Simulation summary

With r²SCAN, we obtain for HfTa2C3 (Immm) a transition temperature Tc calculated with μ* set to 0.10 of 7.3 K and a transition temperature Tc calculated with μ* set to 0.16 of 3.6 K. Calculations on Nb3Ir (Pm-3n) with r²SCAN yield a transition temperature Tc calculated with μ* set to 0.10 of 2.1 K and a transition temperature Tc calculated with μ* set to 0.16 of 0.58 K. Calculations on Zr6Bi2P (P-62m) with PBEsol+SOC yield a transition temperature Tc calculated with μ* set to 0.10 of 4.0 K and a transition temperature Tc calculated with μ* set to 0.16 of 1.8 K. Calculations on Mo2Zn9Ga3 (P-3m1) with r²SCAN yield a transition temperature Tc calculated with μ* set to 0.10 of 0.41 K and a transition temperature Tc calculated with μ* set to 0.16 of 0.00 K. Calculations on LaPdPb (P-62m) with r²SCAN yield a transition temperature Tc calculated with μ* set to 0.10 of 0.00 K and a transition temperature Tc calculated with μ* set to 0.16 of 0.00 K. Calculations on Nb4AuIn (Cmmm) with PBEsol+SOC yield a transition temperature Tc calculated with μ* set to 0.10 of 1.3 K and a transition temperature Tc calculated with μ* set to 0.16 of 0.26 K. Calculations on Nb3Te2 (I4/mmm) with PBEsol+SOC yield a transition temperature Tc calculated with μ* set to 0.10 of 0.96 K and a transition temperature Tc calculated with μ* set to 0.16 of 0.17 K. Calculations on Y2Ga3Si (Pmm2) with r²SCAN yield a transition temperature Tc calculated with μ* set to 0.10 of 1.5 K and a transition temperature Tc calculated with μ* set to 0.16 of 0.50 K. Calculations on CsCl-type TiFe with r²SCAN yield a transition temperature Tc calculated with μ* set to 0.10 of 0.00 K and a transition temperature Tc calculated with μ* set to 0.16 of 0.00 K. Calculations on YPt2In (P63/mmc) with PBEsol+SOC yield a transition temperature Tc calculated with μ* set to 0.10 of 0.68 K and a transition temperature Tc calculated with μ* set to 0.16 of 0.12 K. Calculations on PdPt2Zn3 (P4/mmm) with PBEsol+SOC yield a transition temperature Tc calculated with μ* set to 0.10 of 0.00 K and a transition temperature Tc calculated with μ* set to 0.16 of 0.00 K. With r²SCAN, we obtain for Sc5AsSe4 (Immm) a transition temperature Tc calculated with μ* set to 0.10 of 4.4 K and a transition temperature Tc calculated with μ* set to 0.16 of 2.0 K. Calculations on Mg4RhPtSi2 (P-6m2) with r²SCAN yield a transition temperature Tc calculated with μ* set to 0.10 of 0.00 K and a transition temperature Tc calculated with μ* set to 0.16 of 0.00 K. Calculations on TiNb4Mn5 (P4/mmm) with r²SCAN yield a transition temperature Tc calculated with μ* set to 0.10 of 0.00 K and a transition temperature Tc calculated with μ* set to 0.16 of 0.00 K. With PBEsol+SOC, we obtain for SrLaPt2As2 (P-3m1) a transition temperature Tc calculated with μ* set to 0.10 of 0.11 K and a transition temperature Tc calculated with μ* set to 0.16 of 0.00 K.